Computed values

half-Heusler YPdSb
functional: DFT-LDA
cell volume V: 268.9 Å³
number of atoms in the cell: 12

Ce3CmO8 (Pm-3m)
functional: r²SCAN
unit cell volume (12 atoms): 159.8 Å³

YFe2 (Fd-3m)
functional: r²SCAN
remark: doubtful
unit cell volume (Z = 8): 396.8 Å³

Ba2SiS4 (Ama2)
functional: r2SCAN+D3(BJ)
conventional cell volume (28 atoms): 784.0 Å³

Zr4O (R-3)
functional: r²SCAN
unit cell volume (hexagonal axes): 860.8 Å³
number of formula units Z: 9

Zn2Pt3O8 (P4332)
functional: r²SCAN
unit cell volume: 611.0 Å³
number of formula units Z: 4
volume per atom: 11.75 Å³

Li2AgIn2 (R-3m)
functional: r²SCAN
cell volume (hexagonal axes, Z = 3): 280.1 Å³
volume per atom: 18.67 Å³

ordered PdSi0.25Ge0.75 (Pm)
functional: PET-OMAD-S (machine-learned potential)
volume of the unit cell: 123.9 Å³
number of atoms in the cell: 8
volume per atom: 15.49 Å³

LaNb2O6 (C2/m)
functional: SevenNet-0 (machine-learned potential)
unit-cell volume (18 atoms): 267.7 Å³

NiPdAl2 (P21)
functional: GGA-PBEsol
unit cell volume: 105.6 Å³
number of atoms in the cell: 8
volume per atom: 13.20 Å³

BaMnCuAs2 (Cccm)
functional: r²SCAN
cell volume: 442.6 Å³
number of atoms in the cell: 20

ZrSe (P63/mmc)
functional: DFT-LDA
volume of the unit cell (Z = 2): 75.70 Å³
volume per atom: 18.92 Å³

LiLaAgZn (F-43m)
functional: r²SCAN
unit-cell volume: 363.2 Å³
number of atoms in the cell: 16

molybdenum monoxide (R-3m)
functional: r²SCAN
volume of the unit cell (hexagonal axes): 156.5 Å³
number of atoms in the cell: 12

ScAlRu2 (Fm-3m)
functional: AM05
unit cell volume (16 atoms): 232.7 Å³

BaMgCrF7 (P21/c)
functional: r2SCAN+U
cell volume: 516.0 Å³
number of formula units Z: 4

zirconium disulfide (R-3m)
functional: r2SCAN+D3(BJ)+SOC
volume of the unit cell (hexagonal axes): 209.4 Å³
number of formula units Z: 3

Dy3Al5O12 (Ia-3d)
functional: HSE06+D3
unit cell volume (160 atoms): 1685 Å³
volume per atom: 10.53 Å³

Zr5Sb3N (P63/mcm)
functional: r²SCAN
unit-cell volume (Z = 2): 355.0 Å³

Ta3Ru (Pm-3n)
functional: HSEsol+SOC
cell volume: 131.9 Å³
number of atoms in the cell: 8
volume per atom: 16.49 Å³

HfIrCu4 (F-43m)
functional: SCAN
cell volume: 307.8 Å³
number of atoms in the cell: 24

SrSe4 (C2/c)
functional: HSE
unit cell volume (Z = 4): 572.7 Å³
volume per atom: 28.63 Å³

lead magnesium niobate (Cmmm)
functional: r²SCAN
unit-cell volume (30 atoms): 394.2 Å³

W3Rh (Fm-3m)
functional: DFT-LDA
volume of the conventional unit cell: 241.6 Å³
number of formula units Z: 4

GaAl2In2Sb5 (Cm)
functional: r²SCAN
conventional cell volume (20 atoms): 630.4 Å³

α-Sn (Fd-3m)
functional: GFN1-xTB (tight binding)
conventional cell volume: 275.4 Å³
number of atoms in the cell: 8

WMoS4 (P-6m2)
functional: PBEsol+D3(BJ)
conventional cell volume: 98.47 Å³
number of formula units Z: 1

Rb2AgCuBr4Cl2 (I4/mmm)
functional: r2SCAN+rVV10
unit cell volume: 545.4 Å³
number of atoms in the cell: 20

ScZn3B (Pm-3m)
functional: GGA-PBEsol
unit cell volume (Z = 1): 71.28 Å³
volume per atom: 14.26 Å³

ZrBeP2 (P3m1)
functional: r²SCAN
volume of the unit cell (Z = 1): 69.32 Å³

MgRuSn (Pmmm)
functional: HSE
cell volume (3 atoms): 60.50 Å³

zero-dimensional perovskite tetracesium lead hexabromide
functional: HSE06+D3
unit-cell volume (hexagonal axes, Z = 6): 2708 Å³